Within r2SCAN meta-GGA, AcVO4 in I41/a is found to have a magnetic moment of 0.00 μB per formula unit.
Within r2SCAN meta-GGA, IrNi in No. 141 is found to have a total magnetic moment per formula unit of 0.00 μB.
Within r2SCAN meta-GGA, BaY2ZnO5 in Pnma is found to have a magnetic moment of 0.00 μB/formula unit.
NaSbBr4 in No. 15 was studied in r²SCAN+rVV10, where its magnetic moment equals 0.00 μB/formula unit.
Within DFT (PBE), BaF2 in No. 4 is found to have a total spin moment of 0.00 μB per formula unit.
Within r²SCAN+rVV10, In2MgS4 in No. 166 is found to have a net magnetic moment per formula unit of 0.00 μB.
Pd43Se6 in No. 35 was studied in r²SCAN+rVV10 (remark: the magnetic order is undecided), where its magnetic moment per formula unit equals 10.24 μB.
TiCrI6 in R3 was studied in B3LYP (remark: another spin order may be lower), where its total magnetic moment per formula unit equals 4.0 μB.